Computed values

SrO2 (strontium dioxide) (C2/c) by r2SCAN -> formation energy -2.09 eV/atom [lab value: SrO2 (I4/mmm): formation enthalpy = -641.42 kJ/mol (298 K)]
Cs2Mg2InCl7 (I4/mmm) by r2SCAN+rVV10 -> formation energy -2.09 eV/atom